First-principles data

## tetragonal Ga1 Mn1 Pd5 [No. 123]
r²SCAN results
principal EFG component Vzz at the Mn site: -0.24 ×10²¹ V/m²
Mn quadrupolar asymmetry parameter ηQ: 0.00
magnitude of e²qQ/h at the Mn site: 1.90 MHz
highest-frequency Mn NQR line: 0.570 MHz
principal EFG component Vzz at the Ga site: -1.57 ×10²¹ V/m²
Ga quadrupolar asymmetry parameter ηQ: 0.00

## monoclinic B1 Ga1 H1 O9 P2 Rb1 [No. 14]
r²SCAN results
energy above the convex hull: 0.0 meV atom⁻¹
E_coh per atom: 5.29 eV atom⁻¹
calculated density: 3.39 g/cc

## YPdGe3 [Cmmm]
r²SCAN results
absorption cross section per particle volume (C_abs/V) for a small sphere immersed in water, 400 to 700 nm: 14 μm²/μm³
absorption cross section per particle volume (C_abs/V) for a small sphere immersed in water, 700 to 1350 nm: 4.2 μm²/μm³

## trigonal Ir1 O6 Ru1 Sr1 [No. 149]
r2SCAN shifted to the HSE06 gap results
calculated energy difference ΔE (absorption onset minus band gap): 0.14 eV
photon energy at which the direct absorption coefficient reaches 10 μm⁻¹: 2.04 eV
absorption coefficient at 589 nm from direct transitions: 21 per μm
ideal solar cell efficiency for a 0.5 μm thick absorber with direct absorption only: 24.5 %

## monoclinic As8 Cu1 K4 V7 [No. 5]
r²SCAN results
mean atomic volume: 23 Å^3/atom

## film of Pnma SrY₂O₄(001) on F4̄3m SiGe(110)
r2SCAN+rVV10 results
work of separation: 1.48 J m⁻²
shortest nearest-neighbor distance across the interface: 1.71 Å
potential step due to the interface dipole: -2.23 eV

## LaV3O9 [C2221]
r²SCAN results
max. EO coefficient rij: 2.56 pm/V
maximum electro-optic figure of merit n³r: 17.7 pm/V
maximum electro-optic figure of merit n³r/ε (ε along the field): 1.67 pm/V

## orthorhombic Bi2 In2 La1 [No. 63]
r2SCAN+rVV10 results
reflectance at 450 nm: 66 %
reflectance at 550 nm: 68 %
reflectance at 633 nm: 69 %
reflectance at 650 nm: 71 %

## LaGaO₃/SrTiO₃ interface, coherently strained to (001)-oriented SrTiO₃
a dielectric-dependent hybrid + SOC results
valence-band offset (LaGaO₃ minus SrTiO₃): -0.323 eV
calculated band gap Eg of LaGaO₃: 5.78 eV
calculated band gap Eg of SrTiO₃: 3.45 eV

## C8H7CoNO5 [P-1]
r2SCAN+rVV10 results
average net Bader charge per N atom: -1.20 e
average net Bader charge per H atom: 0.35 e
average net Bader charge per Co atom: 1.41 e
average net Bader charge per C atom: 0.46 e
average net Bader charge per O atom: -1.26 e

## monoclinic C₇H₆Cl₄N₂O₂ [No. 9]
HSE results
calculated band gap: 3.8 eV

## orthorhombic Al1 H1 Se2 [No. 29]
r²SCAN results
mean atomic volume: 23 Å^3/atom

## monoclinic Br3 H3 Pb1 S1 [No. 8]
r2SCAN+rVV10 results
4p orbital population per Br atom (occupied states): 5.5
centroid of the occupied Br 4p PDOS (E_VBM = 0): -1.59 eV

## monoclinic O8 Tc2 V1 [No. 12]
r2SCAN + SOC results
μ_orb of V (spins ∥ [401]): -0.041 μ_B
μ_orb of Tc (spins ∥ [401]): -0.004 μ_B

## film of Pnma TiSi(210) on R3̄c Al₂O₃(011̄2)
r2SCAN+rVV10 results
remark: this method failed a lab check: work of separation
work of separation: 1.37 J m⁻²

## monoclinic Cs2 In1 Te2 Tl1 [No. 6], m/n superlattice, m = 1, n = 1
SevenNet-0 (machine-learned potential) results
remark: doubtful: it relaxed to a cell whose proportions differ from the given one's by over 8%
Hill shear modulus: 5.50 GPa
E_Hill: 14.14 GPa
Poisson's ratio (Hill): 0.286
longitudinal sound velocity vl (polycrystalline): 1.991 km/s
transverse elastic wave velocity in the polycrystal: 1.089 km/s
Debye temperature ΘD from the average sound velocity: 98.04 K